Computed values

When NbPd2 (Immm) is calculated with r²SCAN, the square root of the mean-square Fermi velocity is 0.61 ×10⁶ m/s, the Allen–Dynes logarithmically averaged phonon energy is 16 meV, the ħω̄_2 is 18 meV, the λ⟨ω²⟩ is 130 meV², the phonon energy at 50% of the integrated e-ph coupling strength λ is 17 meV and the phonon cutoff energy is 30 meV.
We ran r²SCAN on TiNb$_{5}$C$_{4}$ (C2/m) and found that its square root of the mean-square Fermi velocity is 0.36 ×10⁶ m/s, its Allen–Dynes logarithmically averaged phonon energy is 24 meV, its ħω̄_2 is 39 meV, its λ⟨ω²⟩ is 540 meV², its phonon energy at 50% of the integrated e-ph coupling strength λ is 23 meV and its phonon cutoff energy is 85 meV.